{"compound": "TaSi4C5", "space_group": "Cm", "method": "GGA-PBE", "unit cell volume (Z = 2) [Å³]": 227.0, "volume per atom [Å³]": 11.35}
{"compound": "ScPt2Cd", "space_group": "P4/mmm", "method": "GGA-PBEsol", "unit cell volume [Å³]": 67.82, "number of atoms in the cell": 4, "volume per atom [Å³]": 16.96}
{"compound": "GaS", "space_group": "P-6m2", "method": "MACE-MPA-0+D3(BJ) (machine-learned potential)", "unit cell volume [Å³]": 176.5, "number of atoms in the cell": 8}
{"compound": "MgHg2O3", "space_group": "Immm", "method": "r²SCAN", "remark": "doubtful: it relaxed to a cell whose proportions differ from the given one's by over 8%", "unit cell volume (Z = 2) [Å³]": 160.1, "volume per atom [Å³]": 13.34}
{"compound": "Sm2CuAl", "space_group": "P4/mmm", "method": "PET-OMat-S (machine-learned potential)", "unit cell volume [Å³]": 94.23, "number of formula units Z": 1}
{"compound": "MoMn2B4", "space_group": "Immm", "method": "r²SCAN", "unit cell volume (Z = 2) [Å³]": 119.6}
{"compound": "VCu2", "space_group": "Cmme", "method": "r²SCAN", "unit cell volume [Å³]": 144.6, "number of formula units Z": 4}
{"compound": "TaVGe", "space_group": "P4/nmm", "method": "r2SCAN+SOC", "unit cell volume [Å³]": 90.91, "number of formula units Z": 2}
{"compound": "InGa6As4Sb3", "space_group": "Cm", "method": "r2SCAN+D3(BJ)-ATM", "unit cell volume (Z = 2) [Å³]": 719.7}
{"compound": "layered perovskite Rb2MnF4", "method": "HSE12", "remark": "not the ground state", "unit cell volume [Å³]": 251.4, "number of atoms in the cell": 14}
{"compound": "Ni3TeO6", "space_group": "R3", "method": "revPBE", "unit cell volume (hexagonal axes, 30 atoms) [Å³]": 327.9}
{"compound": "Ir3Sn2S2", "space_group": "R-3m", "method": "PW91", "unit cell volume (hexagonal axes, Z = 3) [Å³]": 393.9}
{"compound": "GaAlO3", "space_group": "R-3", "method": "DFT-LDA", "unit cell volume (hexagonal axes) [Å³]": 268.6, "number of atoms in the cell": 30}
{"compound": "Sn5Ge4Si", "space_group": "Imm2", "method": "GGA-PBEsol", "unit cell volume [Å³]": 563.3, "number of atoms in the cell": 20}
{"compound": "K2HgTe", "space_group": "Fm-3m", "method": "HSE", "unit cell volume [Å³]": 588.1, "number of atoms in the cell": 16}
{"compound": "K2CoF5", "space_group": "Pmmm", "method": "r2SCAN+U", "unit cell volume [Å³]": 134.5, "number of atoms in the cell": 8, "volume per atom [Å³]": 16.81}
{"compound": "Ba2La2Cu2S4TeSe", "space_group": "Amm2", "method": "GGA-PBEsol", "unit cell volume [Å³]": 649.5, "number of formula units Z": 2}
{"compound": "Mn3Si2Te6", "space_group": "P-31c", "method": "r2SCAN+rVV10", "unit cell volume [Å³]": 601.7, "number of atoms in the cell": 22}
{"compound": "BaNbNiAs2", "space_group": "I-4m2", "method": "r²SCAN", "unit cell volume [Å³]": 222.7, "number of formula units Z": 2}
{"compound": "CaF2-type NiSi2", "method": "r²SCAN", "unit cell volume [Å³]": 156.1, "number of formula units Z": 4}
{"compound": "Rb6PdGe4Cl24", "space_group": "C2/m", "method": "r2SCAN+rVV10", "unit cell volume (70 atoms) [Å³]": 2002, "volume per atom [Å³]": 28.60}
{"compound": "Zn4Te3Se", "space_group": "P-43m", "method": "r²SCAN", "unit cell volume [Å³]": 216.5, "number of atoms in the cell": 8, "volume per atom [Å³]": 27.06}
{"compound": "Zr3SiO8", "space_group": "I-42m", "method": "r²SCAN", "unit cell volume (24 atoms) [Å³]": 257.9, "volume per atom [Å³]": 10.74}
{"compound": "CuAgBr2", "space_group": "P-4m2", "method": "GGA-PBEsol", "unit cell volume [Å³]": 100.1, "number of formula units Z": 1}
{"compound": "ZrHSI", "space_group": "R3m", "method": "r2SCAN+rVV10", "unit cell volume (hexagonal axes) [Å³]": 237.0, "number of formula units Z": 3}
{"compound": "La5As4Bi", "space_group": "R-3m", "method": "r²SCAN", "unit cell volume (hexagonal axes) [Å³]": 931.0, "number of formula units Z": 3, "volume per atom [Å³]": 31.03}
{"compound": "Sc4Ru3Ga", "space_group": "R-3m", "method": "r²SCAN", "unit cell volume (hexagonal axes) [Å³]": 402.7, "number of atoms in the cell": 24, "volume per atom [Å³]": 16.78}
{"compound": "MgHg3S2Se2", "space_group": "Fmm2", "method": "HSE", "unit cell volume [Å³]": 859.7, "number of formula units Z": 4}
{"compound": "Ti3W3Au2", "space_group": "R32", "method": "r²SCAN", "unit cell volume (hexagonal axes) [Å³]": 387.3, "number of formula units Z": 3, "volume per atom [Å³]": 16.14}
{"compound": "InAl2BSb4", "space_group": "Amm2", "method": "GGA-PBEsol", "unit cell volume (16 atoms) [Å³]": 438.5}
{"compound": "CoNiBe3", "space_group": "P2/m", "method": "r²SCAN", "unit cell volume [Å³]": 84.80, "number of atoms in the cell": 10, "volume per atom [Å³]": 8.480}
{"compound": "WReS2Se2", "space_group": "P-6m2", "method": "DFT-LDA", "unit cell volume [Å³]": 110.1, "number of formula units Z": 1, "volume per atom [Å³]": 18.35}